Computed values

| crystal | space group | theory | result |
|---|---|---|---|
| ordered Hg0.5Zn0.5Te | R3m | DFT (PBEsol) | cell volume V (hexagonal axes) 373.3 Å³; number of atoms in the cell 12 |
| BeBaGe2S6 | C2 | r²SCANh | unit-cell volume (20 atoms) 533.4 Å³; volume per atom 26.67 Å³ |
| Au4Ag4Sr3 | Immm | r2SCAN meta-GGA | volume of the unit cell (Z = 2) 539.9 Å³ |
| Ru3CoY2Si4 | P-4m2 | r2SCAN meta-GGA | volume of the conventional unit cell 160.6 Å³; number of formula units Z 1 |
| TaAs | I41md | HSEsol | unit cell volume 134.7 Å³; number of atoms in the cell 8 |
| PbHgSSe | P2/m | DFT (PBEsol) | unit cell volume 270.8 Å³; number of atoms in the cell 8 |
| Zn2GaBiO6 | R3 | MACE-MPA-0 (machine-learned potential) | unit cell volume (hexagonal axes, Z = 3) 346.7 Å³ |
| Cs2W3O12Te | P63 | r²SCANh | unit cell volume (Z = 2) 582.1 Å³; volume per atom 16.17 Å³ |
| Mn3Li2O6 | C2/m | r2SCAN meta-GGA | volume of the conventional unit cell 214.7 Å³; number of atoms in the cell 22; volume per atom 9.760 Å³ |
| AlGa2Sb3 | I-4m2 | r2SCAN meta-GGA | unit cell volume (12 atoms) 349.2 Å³ |
| Pd4Sr4Sb3As | Imm2 | HSE06 hybrid DFT | volume of the unit cell 637.9 Å³; number of formula units Z 2 |
| PdPtSi | P63/mmc | DFT (PBE) | cell volume 87.61 Å³; number of atoms in the cell 6 |
| HfZr2S6 | P-3m1 | MACE-MPA-0 (machine-learned potential) | unit cell volume 165.7 Å³; number of formula units Z 1; volume per atom 18.42 Å³ |
| CuIrLa | Imma | HSEsol | unit cell volume 214.6 Å³; number of formula units Z 4 |
| InGa3BSb5 | R3m | PET-OMat-S (machine-learned potential) | cell volume (hexagonal axes) 865.0 Å³; number of atoms in the cell 30 |
| BiPdBaSb | Cmcm | DFT (PBEsol) | unit cell volume 458.2 Å³; number of atoms in the cell 16; volume per atom 28.64 Å³ |